Calculated properties

According to DFT-r2SCAN, Ga3Ge2NiSc3 in P-62m has an energy above hull of 0.0 meV/atom, a cohesive energy of 4.39 eV/atom, a states at Fermi level of 0.48 per eV per atom, an unenhanced Sommerfeld coefficient of 10.17 mJ/(mol K²) and a density of 6.03 g/cm³.
According to DFT-r2SCAN, SrCaPdSi3 in Fmmm has an energy above hull of 14 meV/atom, a cohesive energy of 4.37 eV/atom, a states at Fermi level of 0.33 per eV per atom, an unenhanced Sommerfeld coefficient of 4.68 mJ/(mol K²) and a density of 4.00 g/cm³.
According to DFT-r2SCAN, B2Ir5La2 in R-3m has an energy above hull of 0.0 meV/atom, a cohesive energy of 6.98 eV/atom, a states at Fermi level of 0.29 per eV per atom, an unenhanced Sommerfeld coefficient of 6.03 mJ/(mol K²), a density of 14.77 g/cm³ and a formation energy with spin-orbit coupling of -0.753 eV/atom.
According to DFT-r2SCAN, AlBaMg2Pd in P4/mmm has an energy above hull of 68 meV/atom, a cohesive energy of 3.02 eV/atom, a states at Fermi level of 0.26 per eV per atom, an unenhanced Sommerfeld coefficient of 3.10 mJ/(mol K²) and a density of 4.12 g/cm³.
At the r²SCAN+rVV10 level, NpPd2Rb2Te4 in C2/m shows an energy above hull of 79 meV/atom, a cohesive energy of 3.76 eV/atom, a states at Fermi level of 0.46 per eV per atom, an unenhanced Sommerfeld coefficient of 9.72 mJ/(mol K²), a density of 6.65 g/cm³ and a formation energy with spin-orbit coupling of -0.912 eV/atom.
According to r²SCAN+rVV10, CuInTe3Ti in Cmcm has an energy above hull of 83 meV/atom, a cohesive energy of 3.68 eV/atom, a states at Fermi level of 0.16 per eV per atom, an unenhanced Sommerfeld coefficient of 2.22 mJ/(mol K²), a density of 6.67 g/cm³ and a formation energy with spin-orbit coupling of -0.471 eV/atom.
At the DFT-r2SCAN level, TiV14Mo in Cmmm shows an energy above hull of 29 meV/atom, a cohesive energy of 4.74 eV/atom, a states at Fermi level of 1.29 per eV per atom, an unenhanced Sommerfeld coefficient of 48.6 mJ/(mol K²) and a density of 6.42 g/cm³.
At the DFT-r2SCAN level, Ti8FeZn3 in P4/mmm shows an energy above hull of 11 meV/atom, a cohesive energy of 4.04 eV/atom, a states at Fermi level of 0.75 per eV per atom, an unenhanced Sommerfeld coefficient of 21.4 mJ/(mol K²) and a density of 5.65 g/cm³.
According to DFT-r2SCAN, NiPtSb4 in P2/m has an energy above hull of 11 meV/atom, a cohesive energy of 3.77 eV/atom, a states at Fermi level of 0.33 per eV per atom, an unenhanced Sommerfeld coefficient of 4.62 mJ/(mol K²), a density of 9.10 g/cm³ and a formation energy with spin-orbit coupling of -0.345 eV/atom.
At the DFT-r2SCAN level, Nb5Ni4P4 in I4/m shows an energy above hull of 0.0 meV/atom, a cohesive energy of 5.87 eV/atom, a states at Fermi level of 0.41 per eV per atom, an unenhanced Sommerfeld coefficient of 12.7 mJ/(mol K²) and a density of 7.90 g/cm³.
According to r²SCAN+rVV10, BiCrIn2S6 in P21/m has an energy above hull of 128 meV/atom, a cohesive energy of 3.65 eV/atom, a states at Fermi level of 0.09 per eV per atom, an unenhanced Sommerfeld coefficient of 2.2 mJ/(mol K²), a density of 4.85 g/cm³ and a formation energy with spin-orbit coupling of -0.611 eV/atom.
According to DFT-r2SCAN, Ag3GaY2 in Pmm2 has an energy above hull of 48 meV/atom, a cohesive energy of 3.68 eV/atom, a states at Fermi level of 0.50 per eV per atom, an unenhanced Sommerfeld coefficient of 7.02 mJ/(mol K²) and a density of 7.34 g/cm³.